r2SCAN with HSE06 band edges gives Li_Zn in barium zinc pyrophosphate (#2) (remark: further charges may be stable) a ZPL energy for electron capture by the 0 charge state of 4.80 eV, a Franck-Condon shift dFC for capture of an electron by a center of charge 0 of 1.41 eV, a ⟨ħω⟩ (e⁻ capture, initial q = 0) of 76 meV, a Huang–Rhys factor (lower bound) for electron capture in the 0 charge state of 18.6, a classical barrier for electron capture by multiphonon emission at a center of charge 0 of 2.04 eV and a peak emission energy Eem for electron capture at charge 0 (if radiative) of 3.39 eV.
DFT (r2SCAN) predicts that SrLa2Ag3 (P4/mmm) has a highest phonon energy ħω_max of 15 meV.
DFT-PBEsol gives ZrTiV4Mo6 (#12) an atomic volume of 15 Å³ per atom.
DFT (r2SCAN) gives CoAlSi (#216) an ε″ (interband, 0.5 eV) of 46, an ε″ (interband, 0.75 eV) of 25, an ε″ (interband, 1 eV) of 14, an ε″ (interband, 1.25 eV) of 13, an ε″ (interband, 1.5 eV) of 18 and an ε″ (interband, 2 eV) of 11.
r2SCAN + SOC predicts that Fe4Rh3Pd2 (#12) has a spin contribution to the magnetization of 1.55 T.
r2SCAN, with HSE06's ε∞ predicts that Gd2Hf2O7 (Fd-3m) has a static k value of 35.
r2SCAN+rVV10 predicts that Cs4MnSe4 (Ccce) has a computed band gap of the insulating spin channel of 2.35 eV.
HSE06 + SOC gives conduction-band electrons in KCuHfS3 (#63) a peak thermoelectric power factor per relaxation time at 300 K of 17 ×10¹⁰ W/(m K² s), a peak thermoelectric power factor per relaxation time at 600 K of 39 ×10¹⁰ W/(m K² s) and a peak thermoelectric power factor per relaxation time at 900 K of 55 ×10¹⁰ W/(m K² s).
hybrid DFT (HSE06) predicts that CaPdGa6 (#123) has an E_f of -0.5 eV per atom.
DFT-PBEsol gives InAsO4 (Cmmm) a Hill-averaged shear modulus GH of 76.14 GPa, a Young's modulus (Voigt–Reuss–Hill average) of 200.4 GPa, a Poisson's ratio (Voigt–Reuss–Hill average) of 0.316, a longitudinal acoustic velocity (polycrystalline average) of 6.685 km s⁻¹, a transverse sound velocity vt of the polycrystalline aggregate of 3.467 km s⁻¹ and a Debye characteristic temperature from elastic data of 518.1 K.
hybrid DFT (HSE06) predicts that the (001) surface of Sr2MgRhO6 (I4/m) (ending in MgRhO4 over Sr2O2, from the bulk band edges) has a surface IP of 6.7 eV.
r2SCAN with HSE06 band edges gives F_O in Na2HgO2 (#139) a donor level (+1/0) above Ev of 1.50 eV, a donor level (+1/0) below Ec of 1.46 eV, an acceptor level (0/-1) above Ev of 2.34 eV and an acceptor level (0/-1) below Ec of 0.61 eV.